Calculated properties

With r2SCAN+rVV10 with HSE06 band edges, we obtain for Se_Ga in chalcopyrite AGSe in I-42d, #122 a transition level ε(+/0) measured from the VBM of 0.48 eV, a transition level ε(+/0) measured down from the CBM of 0.96 eV, a transition level ε(0/-) measured from the VBM of 0.74 eV, a transition level ε(0/-) measured down from the CBM of 0.70 eV, a transition level ε(-/2-) measured from the VBM of 1.40 eV and a transition level ε(-/2-) measured down from the CBM of 0.04 eV.

Calculations on orthorhombic TiNb4Mo3 intermetallic in Pmmm, #47 with DFT (r2SCAN) yield a mean Bader effective charge QB of Ti of 0.91 e, a mean Bader effective charge QB of Nb of 0.30 e and a mean Bader effective charge QB of Mo of -0.71 e.

With HSE06 + spin-orbit coupling, we obtain for AgIn3P2Se2 in P-4m2 a Seebeck coefficient S of the undoped material at 600 K of -599 uV/K and a Seebeck coefficient S of the undoped material at 900 K of -397 uV/K.

Calculations on hexagonal ThRhSn intermetallic in P-62m, #189 with DFT (r2SCAN) (remark: metallic, and in good metals electrons carry most of the heat) yield a κe (Wiedemann–Franz, 300 K) of 16 W/(m·K), a K/G of 2.44, a P-wave velocity VP of 4.23 km s⁻¹, a transverse elastic wave velocity vt of 2.18 km s⁻¹, an average acoustic velocity of 2.44 km s⁻¹, a T_Debye of 257 K and a glass limit of κ_lat of 0.60 W/(m·K).

With r2SCAN+rVV10 with HSE06 band edges, we obtain for SrMnO3(111) (Pm-3m) on top of Al2O3(01-12) (R-3c) a valence band offset Ev(SrMnO3) − Ev(Al2O3) of 1.28 eV and a conduction band offset Ec(SrMnO3) − Ec(Al2O3) of -4.96 eV.

With r2SCAN+rVV10 with HSE06 band edges, we obtain for a Mo2GaC(10-12) (P6_3/mmc) contact to BaNiF6(11-20) (R-3m) (remark: this method failed a lab check: a barrier's change between two metals on one substrate) a Schottky barrier to the conduction band of 0.484 eV and a Schottky barrier to the valence band of 3.50 eV.

Calculations on triclinic C18H10N2O in P-1, #2 with r2SCAN+rVV10 yield a nearest-neighbour bond length d(C–H) of 1.08 angstrom, a nearest-neighbour bond length d(C–N) of 1.16 angstrom, a nearest-neighbour bond length d(C–O) of 1.35 angstrom and a C–C nearest-neighbor distance of 1.36 angstrom.

With DFT (r2SCAN), we obtain for monoclinic aluminum oxide (Al2O3) in C2/c, #15 a hole effective mass along [010] of 2.5 m0, a m*h (15° off [101]) of 3.4 m0 and a m*h (17° off [10−1]) of 5.0 m0.

With r2SCAN+rVV10 shifted to the HSE06 gap, we obtain for orthorhombic C6H5AgN2O2S in P2_12_12_1, #19 an absorption threshold for vertical transitions at α = 1 μm⁻¹ of 3.41 eV, a calculated absorption onset relative to the band gap of 0.01 eV, an absorption threshold for vertical transitions at α = 10 μm⁻¹ of 3.99 eV, an α_dir(589 nm) of 0.00 per μm and a limiting efficiency of a 0.5-micrometre-thick solar cell based on the direct absorption spectrum of 1.6 %.

Calculations on rhombohedral YCrF6 (yttrium chromium fluoride) in R-3, #148 (-1.5% biaxial strain in the (0001) plane) with DFT (PBEsol) yield a volume per atom of 16.2 A^3/atom.

Calculations on trigonal Sr3Ag2Zn2As4 (strontium silver zinc arsenide) in P-3m1, #164 (on the lattice of Sr3Ag2Zn2P4) with DFT (r2SCAN) yield an electronic density of states near the Fermi level (within about 0.4 eV) of 0.086 states/eV per atom.

Calculations on a (010) thin film of CrPt5 intermetallic (about 12 Å thick, with Au for the outermost Pt) with mBEEF yield a magnetization M of 0.56 Bohr magnetons per atom.